- Ag₂AsSe₃ (No. 44): r²SCAN+rVV10 bulk modulus B 44 GPa
- V₈CN₂ (No. 12): DFT (r2SCAN) bulk modulus B 246 GPa
- lithium calcium chromium fluoride (LiCaCrF₆) (No. 163): r²SCAN+U bulk modulus B 71 GPa
- intermetallic RuRh₃ (No. 123): DFT (r2SCAN) bulk modulus B 296 GPa